Simulation summary

Crystal, Symmetry, Functional, Remark, ΔHf [eV/atom]
ZrNiCu2, P21/c, r2SCAN, -, -0.27
Y3Ru2Ge7, Cmmm, r2SCAN, -, -0.61
BaMnNi3ZnGaGeAs, P4/nmm, r2SCAN, -, -0.50
Ba16Zr12Ti3GeO48, Fm-3m, r2SCANh, -, -3.50
NbSnAs, P4/nmm, PET-OMat-S (machine-learned potential), -, -0.10
LaY3Hf3, Amm2, HSE06, -, 0.18
PtNbMoS6, P3m1, PET-OMat-S (machine-learned potential), doubtful: it includes the strain energy of another functional's geometry, -0.61
C15H19AgBrN3O, P-1, r2SCAN+rVV10, -, -0.10